r²SCAN run on cubic Ga2 La3 Pt6 (space group Im-3m) finished: quadrupole coupling size (Ga) = 33.6 MHz, highest NQR line (Ga) = 16.8 MHz
r2SCAN+rVV10 run on orthorhombic Cl4 H13 N5 O2 Ru1 Zn1 (space group Cmc2_1) finished: quadrupole coupling size (Ru) = 75.1 MHz, highest NQR line (Ru) = 22.5 MHz